Simulation summary

Task: estimate the r2SCAN+U result for Ce2NCl3 (space group Ibam, #72).
Answer: magnetic moment 0.00 μB per formula unit

Task: estimate the r2SCAN result for NaFe4Sb12 (space group Cm).
Answer: magnetic moment 0.06 μB per formula unit

Q: What does r2SCAN give for EuHfP2 (space group R-3m)?
A: The magnetic moment is 0.00 μB per formula unit.

Task: estimate the r2SCAN result for trinickel phosphide (space group I-4, #82).
Answer: magnetic moment 0.00 μB per formula unit

Task: estimate the r2SCAN result for Th2CN4 (space group P-3m1, #164).
Answer: magnetic moment 0.00 μB per formula unit

Q: What does HSE06 give for Ni3Zn2O8 (space group C2/m, #12)?
A: The magnetic moment is 0.00 μB per formula unit.

Task: estimate the r2SCAN result for NiFe7 (space group Im-3m, #229).
Answer: magnetic moment 19.65 μB per formula unit

Q: What does r2SCAN give for AlMnBi2O6 (space group P4/mmm, #123) (remark: another spin order may be lower)?
A: The magnetic moment is 3.92 μB per formula unit.

Q: What does r2SCAN+rVV10 give for Bi3Te2 (space group R-3m, #166)?
A: The magnetic moment is 0.00 μB per formula unit.

Task: estimate the r2SCAN+rVV10 result for Co4Cr (space group I4/m, #87) (remark: doubtful).
Answer: magnetic moment 4.27 μB per formula unit

Task: estimate the r2SCAN result for Sr6Ge (space group P4/nmm) (remark: the magnetic order is undecided).
Answer: magnetic moment 0.13 μB per formula unit

Q: What does HSE06 give for BeB2O4 (space group Pna2_1, #33)?
A: The magnetic moment is 0.00 μB per formula unit.

Task: estimate the r2SCAN result for Cu7Ag (space group P4/mmm).
Answer: magnetic moment 0.00 μB per formula unit

Task: estimate the PBE+U result for Mn3Mg2LiO8 (space group R3m, #160) (remark: another spin order may be lower).
Answer: magnetic moment 10.00 μB per formula unit

Q: What does r2SCAN give for Al2Ni3Ti (space group P4/mmm, #123)?
A: The magnetic moment is 0.00 μB per formula unit.

Task: estimate the r2SCAN+rVV10 result for SrBaTe2 (space group P4/mmm, #123).
Answer: magnetic moment 0.00 μB per formula unit

Task: estimate the HSEsol result for Li2Bi2Nb2O9 (space group P-3c1).
Answer: magnetic moment 0.00 μB per formula unit

Task: estimate the r2SCAN result for Ga5C (space group P2/m, #10).
Answer: magnetic moment 0.00 μB per formula unit

Task: estimate the r2SCAN result for Cu2Pd3Fe (space group Cmmm, #65).
Answer: magnetic moment 4.04 μB per formula unit

Task: estimate the r2SCAN0 result for tetragonal lanthanum oxide fluoride (space group P4/nmm, #129).
Answer: magnetic moment 0.00 μB per formula unit

Q: What does PBEsol give for CoRu (space group P3m1, #156) (remark: another spin order may be lower)?
A: The magnetic moment is 1.08 μB per formula unit.

Q: What does r2SCAN give for Ag2Y3 (space group I4/mmm, #139)?
A: The magnetic moment is 0.00 μB per formula unit.

Task: estimate the PBEsol+SOC result for MnTl2Br6 (space group Fm-3m, #225) (remark: another spin order may be lower).
Answer: magnetic moment 3.00 μB per formula unit

Q: What does r2SCAN+rVV10 give for GaZnSbTe (space group Cm, #8)?
A: The magnetic moment is 0.00 μB per formula unit.